First-principles data

compound & symmetry & system & method & remark & magnetic moment per atom [μ_B/atom] \\
\hline
MgS2O7 & No. 205 & - & r²SCAN & - & 0.00 \\
MnGeOTe & P21/m & - & r²SCAN & - & 0.00 \\
MgPd3 & Imm2 & - & r²SCAN & - & 0.00 \\
K2NiF4-type ZrSr2O4 & - & - & r²SCAN & - & 0.00 \\
Gd2Si2O7 & No. 12 & -0.75% (100) biaxial strain & mTASK & - & 1.27 \\
Chevrel-phase Mo6YbS8 & - & - & r²SCAN & - & 0.04 \\
A-site-ordered perovskite Cr4Cu3CeO12 & - & - & r2SCAN+U & - & 0.05 \\
Pb2CdUO8 & Pmmm & - & r²SCAN & - & 0.00 \\
Mn2GeO4 & No. 62 & - & r2SCAN+U & - & 0.00 \\
Al4MnBa & No. 51 & - & r²SCAN & - & 0.00 \\
Ni4Pt2Co3 & No. 12 & - & HSE06 & doubtful: the cells may be in different spin or electronic states, so their differences needn't come from the stated change & 1.13 \\
Ti3Y2B2 & No. 8 & - & r²SCAN & - & 0.14 \\
CaAl3NO2F12 & No. 63 & - & r2SCAN+rVV10 & - & 0.00 \\
Zr2Ti2BiSb & I4mm & - & r²SCAN & - & 0.00 \\
Nb2CaO4 & No. 57 & - & r²SCAN & - & 0.00 \\
Mo2FePbO8 & No. 12 & - & r2SCAN+U & - & 0.33 \\